Simulation summary

Cs3K2AgSb2 [R-3m], -4.5% biaxial strain parallel to (0001), zero out-of-plane strain by r²SCAN -> minimum optical phonon frequency ω_min at the Γ point (imaginary modes negative) 43.20 cm-1
CoPtNi2 [I4/mmm] by HSE -> D(E) averaged from about 0.2 eV below to about 0.2 eV above E_F 0.457 states/eV per atom, spin polarization near E_F -57.49 %, largest atomic spin magnetic moment 2.192 Bohr magnetons
Ag2SnCl6 [R-3] by r2SCAN+D3(BJ) (remark: doubtful) -> hole conductivity effective mass (directional harmonic mean) 2.254 m₀
RuIr3O8 [Immm], -1% (100) biaxial strain by PET-MAD-S 1.6 (machine-learned potential) -> volume per atom 10.4 Å³ per atom
Ca2Rh [C2/m] by r²SCAN -> 400–700 nm absorption cross section per volume of a sphere in water in the small-particle limit 24 μm²/μm³, 700–1350 nm absorption cross section per volume of a sphere in water in the small-particle limit 7.4 μm²/μm³
TaP2O7 [Pa-3] by r²SCAN -> energy separation between the spin-up and spin-down valence band maxima 4.63 eV, onset of opposite-spin states above the bottom of the conduction band 0.36 eV
K2IrF6 [P-3m1] by r²SCAN -> averaged K self-IFC 32 N/m, averaged Ir self-IFC 821 N/m, averaged F self-IFC 120 N/m
pyrite-type SnO2 [Pa-3], +1.5% shear strain between [110] and [001] by PET-MAD-S 1.6 (machine-learned potential) -> minimum optical phonon frequency ω_min at the Γ point (imaginary modes negative) 105.0 cm-1
Na3Ag2Br5 [I4/mmm] by r2SCAN+rVV10 shifted to the HSE06 gap -> refractive index at 589 nm (E ⊥ c) 1.96, n (E ∥ c, λ = 589 nm) 1.95
Si16.5Y14.3Al2.9Sc2.9O63.3 glass by HSE (remark: a learned potential made the glass) -> theoretical E_g (with band tails) 5.761 eV
Y2SnC [R-3m] by GGA-PBEsol -> ΔH_f -0.61 eV/atom
KLi2I3 [P-4m2] by r2SCAN+rVV10 -> n-type DOS effective mass 0.35 m₀, conduction band effective density of states N_c at 300 K 5.2e+18 per cm³, energy separation to the next conduction band 0.46 eV, hole effective mass m_h* 1.4 m₀, hole DOS effective mass 6.2 m₀, VB effective density of states at 300 K 3.8e+20 per cm³